DFT results

r2SCAN+D3(BJ)-ATM+SOC run on L12 Pt3Sn (Pm-3m), (311) surface, 7.2 Å film finished: workfunction = 4.98 eV
r2SCAN shifted to the HSE06 gap run on monoclinic Na₂LiGaF₆ (No. 14) finished: lowest photon energy with direct absorption coefficient α_dir ≥ 1 μm⁻¹ = 9.15 eV, computed onset energy in excess of the band gap Eg = 0.18 eV, lowest photon energy with direct absorption coefficient α_dir ≥ 10 μm⁻¹ = 9.39 eV, direct-transition absorption coefficient α(589 nm) = 0.00 per μm, limiting efficiency of a 0.5-micrometre-thick solar cell based on the direct absorption spectrum = 0.0 %